Simulation summary

## orthorhombic Ge2MnSc [Pbam]
r²SCAN results
shear modulus: 69.2 GPa
Young's modulus: 163 GPa
Poisson ratio: 0.18
density: 6.10 g/cm³
hydrostatic bulk modulus: 81.2 GPa
universal anisotropy index: 0.19

## trigonal Cl6HgNaSc [P-31c]
r2SCAN+rVV10 results
field gradient's asymmetry (Cl): 0.46
quadrupole coupling size (Cl): 15.9 MHz
highest NQR line (Cl): 8.24 MHz

## Pt2InGaSi2 [P-4m2], 1 + 1 superlattice
SevenNet-l3i5 (machine-learned potential) results
formation energy: -0.49 eV/atom

## MgHgTe2 [I-42d], Mg on Hg's site, in the growth that favours it most
r2SCAN+rVV10 with HSE06 band edges results
formation energy with Fermi level at valence band top (charge +2): 0.84 eV
formation energy with Fermi level at valence band top (charge 0): -0.03 eV

## monoclinic Mg3O8Si2Zn [Cm], [001] axis strained uniaxially by +3%
r²SCAN results
volume: 8.9 Å³/atom

## AsGa, S–vacancy pair moving on the As sublattice, doubly negative
HSE results
remark: this method missed its lab check
migration barrier (in all three dimensions): 3.06 eV

## ZrCoPt2 [I4/mmm]
r²SCAN results
volume: 15.6 Å³/atom

## monoclinic IInSe [C2/m]
HSE06+D3 results
lowest optical phonon at the zone centre (negative if imaginary): 24.14 cm⁻¹

## Ca3ScTiO6 [R-3c]
r²SCAN results
largest atomic moment: 0.39 μB
magnetisation: 0.00 T
lead of parallel spins over the best other order: -62 meV per magnetic atom

## orthorhombic CsSe3TbZn [Cmcm], for T = 600 K
r2SCAN+rVV10 results
median speed (heat carriers along the best direction): 1.3 km/s
median lifetime (heat carriers along the best direction): 4.2 ps

## orthorhombic KPS2Se [Immm]
r2SCAN+rVV10 results
formation energy: -0.73 eV/atom

## cubic Ge2In2Te7 [Fd-3m]
r²SCAN results
calculated band gap: 0.00 eV

## trigonal SiTe3Y [P-31m]
r2SCAN + SOC results
remark: The undoped crystal's own electrons and holes change the coefficient by 10 μV/K or more up to 10¹⁸ per cm³ at 900 K, and the second set's often at heavier doping and lower temperature too. Those values hang on the gap, and on giving electrons and holes the same relaxation time. r2SCAN usually makes a gap too narrow. HSE06 gives these bands a gap of 1.21 eV
undoped Seebeck coefficient (600 K): -124 μV/K
undoped Seebeck coefficient (900 K): -116 μV/K

## orthorhombic GaMg2N4P [Pmn21], biaxial ε∥ = +1.6%, (001) plane
r²SCAN results
static dielectric constant: 9.2

## interface between Ga and Si(111)
r²SCAN results
interface energy: 0.671 J/m²

## hexagonal SeTe2 [P63mc]
HSE results
calculated band gap: 0.59 eV

## rhombohedral LaSSbZn [R-3m], (10-11) facet, top layer Zn, then Sb and S
r2SCAN+rVV10 results
tensile surface stress averaged over directions: 1.3 N/m

## triclinic C12H14N2O5 [P-1]
r2SCAN+rVV10 results
energy above hull: 256 meV/atom
cohesive energy: 4.82 eV/atom
density: 1.52 g/cm³

## orthorhombic Ga2La2Rh3 [Cmcm]
r²SCAN results
states at the Fermi level: 0.47 per eV per atom

## ZrAt2 [P21/m]
r2SCAN+rVV10 results
energy above hull: 0.0 meV/atom
density: 8.14 g/cm³
formation energy with spin-orbit coupling: -0.622 eV/atom

## triclinic BiC3N3H6S6 [P-1]
HSE results
calculated band gap: 3.29 eV

## tetragonal Pt9RhSn2 [P4/mmm]
r²SCAN results
states at the Fermi level per eV per atom of its element (Rh 4d): 2.00
states at the Fermi level per eV per atom of its element (Pt 5d): 0.84
states at the Fermi level per eV per atom of its element (Sn 5s): 0.11
states at the Fermi level per eV per atom of its element (Sn 5p): 0.16

## monoclinic Ga4Ni2Zr3 [C2/m]
r²SCAN results
nearest neighbours (Ni–Ga): 2.34 Å
nearest neighbours (Zr–Ni): 2.71 Å
nearest neighbours (Zr–Ga): 2.84 Å

## orthorhombic I4K2LiRb [Cmcm]
r2SCAN+rVV10 results
energy above hull: 22 meV/atom
cohesive energy: 2.86 eV/atom
density: 3.38 g/cm³
formation energy with spin-orbit coupling: -1.585 eV/atom

## triclinic Fe2Ir4Y3 [P-1]
r²SCAN results
states at the Fermi level: 0.57 per eV per atom

## tetragonal MgNi4Sn3Sr2 [P-4m2]
r²SCAN results
reflectance (450 nm): 46 %
reflectance (550 nm): 54 %
reflectance (633 nm): 57 %
reflectance (650 nm): 59 %

## monoclinic F4GeZn [C2/c]
r2SCAN+rVV10 results
remark: without LO-TO splitting
highest zone-center phonon frequency: 555 cm-1

## U3Si [Pm-3m]
r²SCAN results
states at Fermi level with spin-orbit coupling: 1.93 per eV per atom

## monoclinic Ag2Cu4Se7Ta2Te [Pm]
Meep, on r2SCAN+rVV10 with the gap of HSE06 results
wire-grid extinction ratio at 193 nm: 38.0 dB
wire-grid transmittance at 193 nm: 25 %

## CaY4Mg3Al4Hf4O24 [I-4]
an estimate of Ce³⁺'s light (r2SCAN+U ΔSCF and a learned potential's force constants) results
estimated Stokes shift of Ce³⁺: 0.22 eV
estimated width of each of Ce³⁺'s two emission bands at 300 K: 194 meV

## Rb2IrBrCl5 [I4mm]
r2SCAN+rVV10 results
field gradient Vzz (Rb): -0.22 ×10²¹ V/m²
field gradient's asymmetry (Rb): 0.55
quadrupole coupling size (Rb): 0.712 MHz
highest NQR line (Rb): 0.374 MHz
field gradient Vzz (Br): 42.6 ×10²¹ V/m²
field gradient's asymmetry (Br): 0.00

## wurtzite-stannite Cu2HgS4Si
ensemble Monte Carlo (on r2SCAN's valleys corrected by HSE06) results
mean velocity of electrons over their first 50 nm at 100 kV/cm: 2.04 10⁷ cm/s
drift velocity of electrons at 100 kV/cm: 1.11 10⁷ cm/s